First-principles data

Crystal	Symmetry	Case	Method	Remark	Result
NbTl$_5$S$_4$Cl$_2$	Amm2, No. 38	-	r²SCAN+rVV10 shifted to the HSE06 gap	-	calculated excess of the optical onset over the energy gap 0.22 eV; photon energy hν at the 10 per micron onset of direct absorption 3.03 eV; α$_{direct}$ at λ = 589 nm 0.00 per μm; limiting efficiency of a 0.5-micrometre-thick solar cell based on the direct absorption spectrum 8.9 %
MgBa$_2$B$_6$O$_{12}$	R$\bar{3}$, No. 148	substitutional chromium on the magnesium site, growth conditions giving the lowest defect formation energy	r²SCAN with HSE06 band edges	further charges may be stable	formation energy at the VBM for charge state +3 -3.74 eV; formation energy at the VBM for charge state +2 -4.64 eV; formation energy at the VBM for charge state +1 -3.73 eV; formation energy at the VBM for charge state 0 1.09 eV; formation energy at the VBM for charge state -1 7.76 eV; formation energy at the VBM for charge state -2 14.03 eV
Zn$_2$Rh$_5$U	I4/mmm, No. 139	-	r²SCAN	-	density of states at the Fermi energy including spin-orbit interaction 0.51 per eV per atom
CuAgGe4N6	Amm2	-	r²SCAN+rVV10	-	mean density of states in a window of roughly ±0.4 eV centred on E$_F$ 0.381 states/eV per atom
C₄H₅AgN₂	P2₁/c	-	r²SCAN+rVV10	-	44 component of the elastic stiffness tensor in Voigt notation 29.7 GPa; 55 component of the elastic stiffness tensor in Voigt notation 8.7 GPa; 66 component of the elastic stiffness tensor in Voigt notation 11.6 GPa; 15 component of the elastic stiffness tensor in Voigt notation 0.7 GPa; 25 component of the elastic stiffness tensor in Voigt notation 4.9 GPa; 35 component of the elastic stiffness tensor in Voigt notation 0.4 GPa
MnVB$_3$	Cmcm, No. 63	-	r²SCAN	-	shear elastic modulus 232 GPa; Young's modulus 538 GPa; Poisson's ratio (μ) 0.16; density ρ 5.73 g cm⁻³; bulk modulus 262 GPa; universal elastic anisotropy index 0.08
PdHgRb$_2$Br$_6$	I4/mmm, No. 139	-	r²SCAN+rVV10	-	formation enthalpy -1.1 eV per atom
AgZn$_2$F$_5$	Cmcm, No. 63	-	LDA	-	volume 12 A^3/atom
InPtBiO$_6$	P4$_2$nm, No. 102	-	r²SCAN	-	density ρ 9.06 g cm⁻³
Sr5Ag2Zn	I4/mcm	-	r²SCAN	-	m(Zn) 0.20 Bohr magnetons
Na$_4$BrCl$_3$	Amm2, No. 38	-	r²SCAN	doubtful	directionally averaged hole effective mass (harmonic mean) 2.853 m_e
lanthanum yttrium sulfide (LaYS$_3$)	Pnma, No. 62	calculated at 600 K	r²SCAN+rVV10	-	phononic part of the thermal conductivity 0.75 W m⁻¹ K⁻¹; isotopically pure lattice thermal conductivity 0.75 W m⁻¹ K⁻¹; phonon thermal conductivity κ$_{ph}$ in grains of size 100 nm 0.70 W m⁻¹ K⁻¹; lattice heat diffusivity 0.46 mm²/s; C$_V$/V 1.62 MJ/(m³ K); heat-capacity-weighted phonon–phonon linewidth in per cent of frequency 7.4
Ag$_3$RhP$_2$O$_8$	C2/m, No. 12	electrons	r²SCAN+SOC	-	maximum PF/τ at 300 K 19 ×10¹⁰ W/(m K² s); maximum PF/τ at 600 K 36 ×10¹⁰ W/(m K² s); maximum PF/τ at 900 K 43 ×10¹⁰ W/(m K² s)
(210)-oriented RhMnB surface	Pnma, No. 62	-	r²SCAN	-	work function 4.7 eV
FeCaO$_2$	P$\bar{4}$2$_1$m, No. 113	calculated at 600 K	r²SCAN+U	-	median free path ℓ of the phonons that carry heat 11 nm; median group velocity of heat-carrying phonons 3.4 km/s; median lifetime of heat-carrying phonons 2.8 ps
InLa$_5$S$_8$	I$\bar{4}$, No. 82	calculated at 300 K	r²SCAN	-	median free path ℓ of the phonons that carry heat 21 nm; median group velocity of heat-carrying phonons 2.2 km/s; median lifetime of heat-carrying phonons 8.9 ps
IrNaK$_2$F$_6$	Fm$\bar{3}$m, No. 225	-	GGA-PBEsol	-	lowest zone-center optical phonon frequency (negative if imaginary) -64.21 cm⁻¹
PtZnAs	F$\bar{4}$3m, No. 216	-	AM05	-	lowest zone-center optical phonon frequency (negative if imaginary) 136.7 cm⁻¹
InSr$_3$O	C2/m, No. 12	-	r²SCAN+rVV10	-	Re ε$_r$ at 633 nm wavelength -2.2; imaginary dielectric function ε$_2$(633 nm) 5.7
α-PdTi	-	+2.4% (100) biaxial strain, out-of-plane dimension fixed	HSE12	-	mean density of states in a window of roughly ±0.2 eV centred on E$_F$ 0.693 states/eV per atom; average v$_F$ 4.021 10⁵ m/s; strain energy per atom 19.53 meV per atom; average of the two in-plane principal stresses (tension taken as positive) 7.895 GPa
lanthanum indate (LaInO$_3$)	P2$_1$/m, No. 11	calculated at 300 K	r²SCAN	-	median speed of heat-carrying phonons along the lowest-κ direction 1.6 km/s; median heat-carrier lifetime in the least thermally conductive direction 16 ps
NbZr$_3$Hf	-	(010) film, around 14 Å in thickness, indices relative to the ordered structure's axes, outermost Zr exchanged for Ta	GGA-PBEsol	-	mean distance to the closest neighbouring atom 2.783 Å; geometric thickness (center to center of the outermost atoms) 12.92 Å; distance from a substituted site to the nearest host atom in the film 2.568 Å
Ag$_2$SrGe$_2$	I4/mmm, No. 139	-	r²SCAN	-	root-mean-square displacement of Sr along one axis at 298 K 0.098 Å; root-mean-square displacement of Ag along one axis at 298 K 0.115 Å; root-mean-square displacement of Ge along one axis at 298 K 0.099 Å
Ca3HfZr2N6	C2/m	Li on Ca's site, site 2a at 0 0 0	r²SCAN with HSE06 band edges	-	acceptor level (0/−1) above E$_v$ 0.00 eV; acceptor level (0/−1) below E$_c$ 1.41 eV